amorphous Y0.62Nb0.38O1.88 | DFT (r2SCAN) (remark: a learned potential made the glass) | static dielectric constant 20.761